Simulation summary

Ga₂ScB₃N₆ (P6̄2m, #189) | r²SCAN+D3(BJ) | volume of the unit cell 159.0 Å³ | number of atoms in the cell 12 | volume per atom 13.25 Å³
YFe₄B (P6/mmm, #191) | DFT (r2SCAN) | volume of the unit cell (Z = 2) 157.4 Å³ | volume per atom 13.12 Å³
NaTi2O3 (P-3m1) | MACE-MPA-0 (machine-learned potential) | volume of the unit cell 63.01 Å³ | number of atoms in the cell 6 | volume per atom 10.50 Å³
Ga₃Al₂AsSb₄ (Cm, #8) | DFT (r2SCAN) | volume of the unit cell 555.1 Å³ | number of formula units Z 2 | volume per atom 27.76 Å³
HfTa₂O₆F₂ (Cmm2, #35) | DFT (r2SCAN) | volume of the unit cell 276.5 Å³ | number of formula units Z 2
LaYCu2Ga6 (Amm2) | r²SCAN+SOC | volume of the unit cell 366.6 Å³ | number of atoms in the cell 20
perovskite ErScO₃ | DFT (r2SCAN) | volume of the unit cell (Z = 4) 240.2 Å³
Pd₃BrCl₅ (P1̄, #2) | r²SCAN+rVV10 | volume of the unit cell 410.8 Å³ | number of atoms in the cell 18
Sr₂FeIr₄Ge₃ (P4̄m2, #115) | DFT-PBEsol | volume of the unit cell (10 atoms) 181.9 Å³ | volume per atom 18.19 Å³
ordered BiSbSe₀.₅Te₂.₅ (Cm, #8) | DFT (LDA) | volume of the unit cell 628.0 Å³ | number of atoms in the cell 20
rubidium metaborate (R3̄c, #167) | DFT-PBE | volume of the unit cell (hexagonal axes, Z = 18) 1232 Å³
Ti₅Cu (Cmmm, #65) | DFT-PBEsol | volume of the unit cell (12 atoms) 187.8 Å³ | volume per atom 15.65 Å³